* Ru10V3Sc3B4 [Amm2, no. 38]: DFT (r2SCAN) number of electrons in occupied 2p states per B atom 2.4, B 2p-band center vs. E_F (occupied states) -4.07 eV
* BaPtCuAl [R3m]: DFT (r2SCAN) number of electrons in occupied 5p states per Ba atom 6.0, Ba 5p-band center vs. E_F (occupied states) -13.97 eV, number of electrons in occupied 5d states per Pt atom 9.2, Pt 5d-band center vs. E_F (occupied states) -3.51 eV, number of electrons in occupied 3d states per Cu atom 9.8, Cu 3d-band center vs. E_F (occupied states) -3.06 eV
* KB5O9H2 [P2_1/c, no. 14]: DFT (r2SCAN) number of electrons in occupied 2p states per O atom 4.9, occupied O 2p band center relative to the valence band maximum -2.88 eV
* Rh2CoTa [P4/mmm, no. 123]: DFT (r2SCAN) number of electrons in occupied 5d states per Ta atom 3.8, Ta 5d-band center vs. E_F (occupied states) -3.32 eV, number of electrons in occupied 3d states per Co atom 7.7, Co 3d-band center vs. E_F (occupied states) -2.23 eV, number of electrons in occupied 4d states per Rh atom 8.3, Rh 4d-band center vs. E_F (occupied states) -3.05 eV